Crystal  Symmetry  System  Functional  Remark  Result
MgHgZn2Se4  I-42m, tetragonal  Hg-site Li  HSE  further charges may be stable  charge-state transition level (0/−1) referenced to the VBM 0.08 eV; charge-state transition level (0/−1) under the CBM 1.90 eV
YbCuAl2  R-3m, rhombohedral  -  r²SCAN  -  dNN(Cu–Al) 2.52 Å; dNN(Yb–Cu) 3.13 Å; dNN(Yb–Al) 3.15 Å
V5Ru6Zn  Cmmm, orthorhombic  -  r²SCAN  -  intraband plasma frequency 3.37 eV; r.m.s. Fermi speed 2.88 ×10⁵ m/s; bulk resistivity × electron mean free path 14.0 ×10⁻¹⁶ Ω m²; minimum plasma frequency 2.92 eV; maximum plasma energy ħω_p 3.74 eV; product of bulk resistivity and mean free path (ρ0λ) along the optimal axis 11.2 ×10⁻¹⁶ Ω m²
Cd3Pt4Ag  I4/mmm  -  HSE12  -  DOS near EF (about ±0.2 eV) 0.229 states/eV per atom